Calculated properties

DFT (r2SCAN) gives YZr4O9 [P1] a net magnetization of 0.07 μ_B/atom. hybrid DFT (HSE06) predicts that Sn2Fe5Si [Cmmm] (remark: not the ground state; doubtful: the run may have ended in a false, metastable or unconverged electronic or spin state) has a net magnetization of 1.15 μ_B/atom. DFT (r2SCAN) gives Heusler SnMnCo2 a net magnetization of 1.30 μ_B/atom. Experiment gives it a saturation moment per atom of 1.24 μB (low temperature compared to Tc, SQUID magnetometry). DFT (r2SCAN) predicts that Co5Fe3 [Imm2] has a net magnetization of 2.26 μ_B/atom. hybrid DFT (HSE06) predicts that K2Mg3SiP4 [C222] has a net magnetization of 0.00 μ_B/atom. DFT (r2SCAN) predicts that Pd6FeMn2 [Fmmm] (under +1.5% shear between [100] and [010]) (remark: not the ground state) has a net magnetization of 1.48 μ_B/atom. DFT (r2SCAN) gives Eu2Ir2GeC [Immm] a net magnetization of 2.32 μ_B/atom. DFT (r2SCAN) predicts that Fe5Mn [Cmmm] has a net magnetization of 2.83 μ_B/atom. DFT (r2SCAN) gives K2Hg(TeO3)2 [P-1] a net magnetization of 0.00 μ_B/atom. PBE0 predicts that Sc2O3 [C2/m] has a net magnetization of 0.00 μ_B/atom. DFT (r2SCAN) predicts that Fe4Er2CaGe4 [Immm] (remark: 4f moments left out) has a net magnetization of 0.00 μ_B/atom. DFT (r2SCAN) predicts that MgCa3Te4 [R-3m] has a net magnetization of 0.00 μ_B/atom. DFT (r2SCAN) gives BiLuO3 [R3c] a net magnetization of 0.00 μ_B/atom. DFT (r2SCAN) predicts that EuBa [P4/nmm] has a net magnetization of 0.00 μ_B/atom. DFT (r2SCAN) predicts that Y2TiAs4F30 [C2/m] has a net magnetization of 0.00 μ_B/atom. DFT (r2SCAN) predicts that Pt6RhFe [P4/mmm] has a net magnetization of 0.85 μ_B/atom. DFT (r2SCAN) predicts that NiZr2As [P2_1/m] has a net magnetization of 0.00 μ_B/atom. revPBE+D3 gives Pd2TiIn [Fm-3m] a net magnetization of 0.00 μ_B/atom. DFT (r2SCAN) predicts that Mg4Al11Ge4BN20 [P1] has a net magnetization of 0.00 μ_B/atom. DFT (r2SCAN) gives Ti2Ni-type NiHf2 a net magnetization of 0.00 μ_B/atom. r2SCAN+U predicts that Cr3AlCa6Si6O24 [C2/c] has a net magnetization of 0.07 μ_B/atom. DFT (r2SCAN) predicts that Zr2Hf [P6/mmm] has a net magnetization of 0.00 μ_B/atom. r2SCAN+rVV10 predicts that AgGa4Te7 [Pmn21] has a net magnetization of 0.00 μ_B/atom. r2SCAN+rVV10 gives NiO2 [Pnma] a net magnetization of 0.00 μ_B/atom. r2SCAN+U gives V5O12 [C2] a net magnetization of 0.00 μ_B/atom. r2SCAN+rVV10 predicts that Si3O4N2H2 [Cc] has a net magnetization of 0.00 μ_B/atom. LDA (VWN) predicts that GaNiPt2 [P4/mmm] (under +4.5% shear between [001] and [100]) has a net magnetization of 0.00 μ_B/atom. r2SCAN+U predicts that Cr2SrBa2O8 [P1] has a net magnetization of 0.15 μ_B/atom. r2SCAN+rVV10 predicts that AgAlSnSe4 [I-4] has a net magnetization of 0.00 μ_B/atom. DFT-PBEsol gives Au5Ti [Cmmm] a net magnetization of 0.10 μ_B/atom. DFT (r2SCAN) gives RhMnTi4 [P4/mmm] a net magnetization of 0.00 μ_B/atom. PBEsol+SOC predicts that NiCaO2 [P4/mmm] (remark: doubtful) has a net magnetization of 0.12 μ_B/atom.